Computed values

Within GGA-PBEsol, 2H-YCuO2 (P63/mmc) is found to have an entropy at 298.15 K of 100.12 J/(mol K). tetragonal SbTaTi2 (P4/mmm, no. 123) was studied in r2SCAN meta-GGA, where its entropy at 298.15 K equals 126.68 J/(mol K). Within GGA-PBEsol, GaAl2Sb3 (P3m1) is found to have an entropy at 298.15 K of 211.32 J/(mol K). Within PET-OMAD-S (machine-learned potential), BaSr2S3 (P-3m1) is found to have an entropy at 298.15 K of 218.88 J/(mol K). When ZrO2 (baddeleyite, P21/c) at ambient pressure is measured, the standard entropy is 12.12 cal/(mol K) (298.15 K). tetragonal zirconia (ZrO2) (15 GPa) was studied in r2SCAN meta-GGA, where its entropy at 298.15 K equals 47.61 J/(mol K). ScInTe2 (R-3m) was studied in r2SCAN meta-GGA, where its entropy at 298.15 K equals 186.24 J/(mol K). Within PET-OMAD-S (machine-learned potential), B2CSe (I-42d) is found to have an entropy at 298.15 K of 40.28 J/(mol K). Within PET-OMAD-S (machine-learned potential), hexagonal AuPd (P-6m2, no. 187) is found to have an entropy at 298.15 K of 81.22 J/(mol K). hexagonal InTi2 (P6_3/mmc, no. 194) was studied in PET-OMAD-S (machine-learned potential), where its entropy at 298.15 K equals 98.31 J/(mol K). Within PET-OMAD-S (machine-learned potential), tetragonal Mg3BN3 (magnesium boron nitride) (P4/mmm, no. 123) (10 GPa) is found to have an entropy at 298.15 K of 94.71 J/(mol K). Within PET-OMAD-S (machine-learned potential), AlB2N2P (I-4m2) is found to have an entropy at 298.15 K of 57.132 J/(mol K). As measured, B (β-rhombohedral, R-3m) at ambient pressure has a standard entropy of 5.86 J/(mol K) (298 K). Within r2SCAN meta-GGA, alpha-boron (B) (7.5 GPa) is found to have an entropy at 298.15 K of 4.880 J/(mol K).